crystal & symmetry & functional & result \\
\hline
UHg$_2$Cs$_2$Te$_4$ & P2/m & r2SCAN+rVV10 & electron effective mass along b 2.7 m_e; electron effective mass at 3° from [101] 5.2 m_e; electron effective mass at 8° from [10$\bar{1}$] 40 m_e \\
TlAgGa2Cl8 & R-3 & r2SCAN+rVV10 & electron effective mass in the ab plane 0.55 m_e; electron mass parallel to the c-axis 27 m_e \\
BaFe2Si2O7 & P21/c & r2SCAN+U & m$_e$* at 4° from the (100) plane normal 0.46 m_e; electron effective mass perpendicular to that direction 0.52 m_e \\
(NH4)2CuCl4·2H2O & P42/mnm & r2SCAN+rVV10 & electron effective mass in the ab plane 22 m_e; electron mass parallel to the c-axis 32 m_e \\
SrIrVO$_6$ & C2 & DFT (r2SCAN) & electron mass 2° off the c-axis 10 m_e; electron effective mass along b 24 m_e; m$_e$* at 2° from the (100) plane normal 48 m_e \\
SmTeI & Pmmn & r2SCAN+rVV10 & effective electron mass in the a direction 0.64 m_e; electron effective mass along b 0.77 m_e; electron mass parallel to the c-axis 1.1 m_e \\
Pb$_2$RhF$_7$ & P2$_1$/c & DFT (r2SCAN) & electron effective mass along b 2.3 m_e; electron effective mass at 19° from the a axis 2.7 m_e; electron effective mass m$_e$* at 19° from the (001) normal 4.2 m_e \\
Rb2Li3GaO4 & Ibam & DFT (r2SCAN) & electron mass parallel to the c-axis 0.40 m_e; electron effective mass along b 0.46 m_e; effective electron mass in the a direction 0.47 m_e \\
MnHBr$_4$ & P$\bar{1}$ & r2SCAN+U+rVV10 & effective mass of electrons in the [1$\bar{1}$0] direction 1.2 m_e; electron effective mass at 2° from [11$\bar{1}$] 11 m_e; electron effective mass at 8° from [111] 28 m_e \\
Cs$_2$K$_4$Fe$_2$O$_5$ & C2/m & r2SCAN+U & electron effective mass along b 0.48 m_e; electron effective mass at 4° from [101] 0.52 m_e; electron effective mass at 5° from [10$\bar{1}$] 0.74 m_e \\
Zr$_4$AmCe$_3$O$_{14}$ & R$\bar{3}$m & r2SCAN+U & electron effective mass in the ab plane 12 m_e \\
Li$_4$CrOsO$_6$ & C2 & r2SCAN+U & electron effective mass along b 5.0 m_e; effective electron mass in the a direction 5.1 m_e \\
Rb$_2$BaPa$_2$O$_7$ & I4/mmm & DFT (r2SCAN) & electron effective mass in the ab plane 10 m_e \\
K$_3$NaCr$_2$Cl$_9$ & P$\bar{3}$m1 & r2SCAN+U+rVV10 & electron effective mass in the ab plane 0.85 m_e; electron mass parallel to the c-axis 1.4 m_e \\
CuMgP2O7 & P-1 & DFT (r2SCAN) & electron effective mass at 2° from [110] 8.5 m_e; electron effective mass at 4° from [1$\bar{1}$0] 20 m_e \\
pyrargyrite (Ag$_3$SbS$_3$) & - & DFT (r2SCAN) & electron effective mass in the ab plane 0.46 m_e; electron mass parallel to the c-axis 0.43 m_e \\
NaLi$_2$BO$_3$ & P2$_1$/c & DFT (r2SCAN) & electron effective mass at 23° from [101] 0.62 m_e; electron effective mass along b 0.63 m_e; electron effective mass at 13° from [10$\bar{1}$] 0.83 m_e \\
Fr$_2$CuMnCl$_6$ & I4/mmm & r2SCAN+U+rVV10 & electron effective mass in the ab plane 0.69 m_e \\
Ag3ZnF6 & P21/c & DFT (r2SCAN) & effective electron mass in the a direction 13 m_e \\
AgAsS$_2$ & P2$_1$/c & r2SCAN+rVV10 & electron mass 16° off the c-axis 0.20 m_e; electron effective mass along b 0.47 m_e; m$_e$* at 16° from the (100) plane normal 0.57 m_e \\
Ag$_3$HBr$_4$ & P2$_1$ & r2SCAN+rVV10 & electron effective mass at 6° from the a axis 0.31 m_e; electron effective mass perpendicular to that direction 0.29 m_e \\
Cs3Y3PuO8 & R-3m & DFT (r2SCAN) & electron effective mass in the ab plane 4.4 m_e; electron mass parallel to the c-axis 5.0 m_e \\
gamma-Na$_2$B$_4$O$_7$ & P$\bar{1}$ & DFT (r2SCAN) & electron effective mass at 20° from [110] 0.57 m_e; electron effective mass at 20° from [1$\bar{1}$0] 0.60 m_e; electron effective mass at 9° from [111] 0.74 m_e \\
CeOAt & P4/nmm & r2SCAN+rVV10 & electron effective mass in the ab plane 3.2 m_e \\
MgSiO$_3$ & Pna2$_1$ & DFT (r2SCAN) & effective electron mass in the a direction 0.42 m_e; electron effective mass along b 0.45 m_e; electron mass parallel to the c-axis 0.47 m_e \\
C$_{16}$H$_{18}$ & C2/c & r2SCAN+rVV10 & m$_e$* at 2° from the (100) plane normal 1.7 m_e; electron mass 2° off the c-axis 2.3 m_e; electron effective mass along b 4.8 m_e \\
TbBiNi2O6 & R3 & r2SCAN+U & electron effective mass in the ab plane 0.50 m_e; electron mass parallel to the c-axis 0.61 m_e \\
Fe$_2$SrCsBr$_8$ & P$\bar{1}$ & r2SCAN+U+rVV10 & effective electron mass in the a direction 4.0 m_e \\
Re$_3$Se$_4$Br & P2$_1$/c & DFT (r2SCAN) & electron effective mass at 7° from the a axis 1.4 m_e; electron effective mass along b 6.3 m_e; electron effective mass m$_e$* at 7° from the (001) normal 8.1 m_e \\
Au$_4$PbP$_{10}$ & R3m & DFT (r2SCAN) & electron effective mass in the ab plane 0.23 m_e; electron mass parallel to the c-axis 0.31 m_e \\
KLuBeSe$_3$ & Cmcm & r2SCAN+rVV10 & effective electron mass in the a direction 0.26 m_e; electron effective mass along b 0.93 m_e; electron mass parallel to the c-axis 1.0 m_e \\
USc$_2$Tl$_3$S$_6$ & C2/m & DFT (r2SCAN) & m$_e$* at 19° from the (100) plane normal 1.0 m_e; electron mass 19° off the c-axis 1.1 m_e; electron effective mass along b 1.6 m_e \\